| compound | space group | system | theory | strain along the (0001) plane normal [%] |
|---|---|---|---|---|
| AlTe | R-3m | +1.5% biaxial strain in the (0001) plane | r²SCAN+D3(BJ) | -0.883 |
| SnSiO4 | P312 | +3% biaxial strain in the (0001) plane | r²SCAN | -1.724 |
| rhombohedral Sc2SeTe2 | No. 166 | +0.8% (0001) biaxial strain | r²SCAN+rVV10 | -0.437 |
| SbInF6 | R-3 | -1.5% biaxial strain in the (0001) plane | r²SCAN | 1.087 |